Calculated properties

crystal & space group & theory & remark & result \\
\hline
Mn2Co2Nb2O9 & P1 & r²SCAN & - & total magnetic moment per formula unit 0.00 μB \\
RuAlBa$_{2}$O$_{6}$ & R$\bar{3}$m & r²SCAN & - & net magnetic moment 0.00 μB per formula unit \\
Ga$_{2}$FeMn & P4/mmm & r²SCAN & - & magnetic moment per formula unit 0.7 μB \\
PbGd4O4Br & P42/mmc & r2SCAN+rVV10 & - & total magnetic moment 0.25 μB/formula unit \\
Ir$_{3}$Co$_{2}$ & C2/m & r²SCAN & - & total spin moment per formula unit 3.82 μB \\
chromium tantalate (CrTaO$_{4}$) & Cmcm & PBEsol & another spin order may be lower & magnetic moment 3.0 μB per formula unit \\
In$_{3}$C$_{2}$ & Pmma & r²SCAN & - & net magnetic moment 0.00 μB per formula unit \\
Sn$_{3}$In$_{4}$Ca & P4/mmm & PBE & - & magnetic moment 0.00 μB/formula unit \\